Within PET-OMat-S+D3(BJ) (machine-learned potential), chalcopyrite LiInSe2 is found to have a cell volume (16 atoms) of 409.3 Å³.